- Mg5SiSb (P4/mmm, No. 123): DFT (r2SCAN) net magnetic moment 0.00 μB per formula unit
- BaAu2SiSe4 (I222, No. 23): r2SCANh net magnetic moment 0.00 μB per formula unit
- MnSnNi10 (C2/m, No. 12): r2SCAN+rVV10 (remark: another spin order may be lower) net magnetic moment 9.02 μB per formula unit
- La2SbO5 (P21/c, No. 14): r2SCAN+rVV10 net magnetic moment 0.00 μB per formula unit
- Y4CdIn3 (P4/mmm, No. 123): DFT (r2SCAN) net magnetic moment 0.00 μB per formula unit
- LuFe3CoAs12 (R-3, No. 148): DFT (r2SCAN) net magnetic moment 0.00 μB per formula unit
- Sc2GaAl (Amm2): DFT (r2SCAN) (remark: the magnetic order is undecided) net magnetic moment 0.00 μB per formula unit
- EuCr4Al8 (I4/mmm, No. 139): PBE+U (remark: another spin order may be lower) net magnetic moment 3.93 μB per formula unit
- Zr4TiPb3 (Cmcm): DFT-PBE net magnetic moment 0.29 μB per formula unit
- W23Rh48Si (Pm): DFT-PBEsol net magnetic moment 0.00 μB per formula unit
- ScNbMn2Si2 (P-62m, No. 189): DFT (r2SCAN) net magnetic moment 0.00 μB per formula unit
- CuMn2Se4 (C2/m): hybrid DFT (HSE06) (remark: another spin order may be lower) net magnetic moment 7.0 μB per formula unit
- Ca2MnRh4Sb3 (P-4m2, No. 115): DFT (r2SCAN) net magnetic moment 0.00 μB per formula unit
- CaMnZnP2 (P21/m, No. 11): DFT (r2SCAN) net magnetic moment 0.00 μB per formula unit
- Yb2HfZrSb2 (P-4m2, No. 115): r2SCAN+rVV10 net magnetic moment 0.00 μB per formula unit
- Na2Cu2Si4O11 (P-1): DFT (r2SCAN) net magnetic moment 0.00 μB per formula unit
- Sc2InCl2F5 (P4/mmm, No. 123): r2SCAN+rVV10 net magnetic moment 0.00 μB per formula unit
- PbBi2S4 (Pnma, No. 62): HSEsol net magnetic moment 0.00 μB per formula unit
- KOs2In6Sn3 (P6/mmm, No. 191): DFT (r2SCAN) net magnetic moment 0.00 μB per formula unit
- SiTeS (I212121, No. 24): r2SCAN+rVV10 net magnetic moment 0.00 μB per formula unit
- VCr3S6 (R-3, No. 148): DFT (r2SCAN) (remark: not the ground state) net magnetic moment 11.0 μB per formula unit
- Zr2Cu (I4/mmm): r2SCAN+rVV10 net magnetic moment 0.00 μB per formula unit
- Ba2LaRuO6 (P-1, No. 2): r2SCAN+D3(BJ)-ATM (remark: not the ground state) net magnetic moment 3.0 μB per formula unit
- LuIrSb (F-43m): DFT (r2SCAN) net magnetic moment 0.00 μB per formula unit
- PdPt9Sb2Se6 (P1, No. 1): DFT (r2SCAN) net magnetic moment 0.00 μB per formula unit
- NaMgBrCl2 (Pnma, No. 62): DFT (r2SCAN) net magnetic moment 0.00 μB per formula unit
- LaNi4Co (Cmmm, No. 65): DFT (r2SCAN) net magnetic moment 3.00 μB per formula unit
- FeIn2SbO7 (Imma, No. 74): r2SCAN+U net magnetic moment 0.00 μB per formula unit
- cubic calcium metasilicate perovskite (Pm-3m, No. 221): DFT (r2SCAN) net magnetic moment 0.00 μB per formula unit
- RaSrI4 (P4/mmm, No. 123): r2SCAN+rVV10 net magnetic moment 0.00 μB per formula unit
- RbMgTaO4 (P21/m, No. 11): hybrid DFT (HSE06) net magnetic moment 0.00 μB per formula unit
- Sc2ZrFe4Si4 (Immm, No. 71): DFT (r2SCAN) net magnetic moment 0.00 μB per formula unit